First-principles data

[PET-MAD, by thermodynamic integration] Hf5Si4 (P4_12_12): uMLIP-predicted melting point = 2749 K, ΔH_fus (uMLIP) = 387.0 kJ/mol, volume change on melting (universal potential) = 6.4 % [experiment: melting point = 2320 °C (incongruent)]
[PET-MAD, by thermodynamic integration] ε-Ag3Sn (Pmmn): uMLIP-predicted melting point = 643 K, ΔH_fus (uMLIP) = 29.2 kJ/mol, volume change on melting (universal potential) = 4.9 % [experiment: melting point = 480 °C (ε, incongruent)]
[PET-OMat, by thermodynamic integration] Ni2BeSi (Fm-3m): uMLIP-predicted melting point = 1498 K, ΔH_fus (uMLIP) = 88.8 kJ/mol, volume change on melting (universal potential) = 6.9 %
[PET-OMat, by thermodynamic integration] La2ScSi (I4/mmm): uMLIP-predicted melting point = 1003 K, ΔH_fus (uMLIP) = 42.4 kJ/mol, volume change on melting (universal potential) = 0.7 %
[PET-MAD, by thermodynamic integration] La2Pd15Ag2 (R-3m): uMLIP-predicted melting point = 932 K, ΔH_fus (uMLIP) = 154 kJ/mol, volume change on melting (universal potential) = -0.1 %
[PET-OMat, by thermodynamic integration] ZrFeAl (Amm2): uMLIP-predicted melting point = 1310 K, ΔH_fus (uMLIP) = 57.9 kJ/mol, volume change on melting (universal potential) = 4.2 %